DFT results

Fe3Sb2 in C2/m / r2SCAN+rVV10 / volume of the unit cell: 1523 Å³ / number of atoms in the cell: 80
β-Cr2N in P-31m / HSE06 / unit-cell volume (Z = 3): 82.98 Å³
WZn2Ga in P4/mmm / LDA / unit cell volume (4 atoms): 55.18 Å³
HoZrSb in I4/mmm / r2SCAN / volume of the unit cell: 300.4 Å³ / number of formula units Z: 4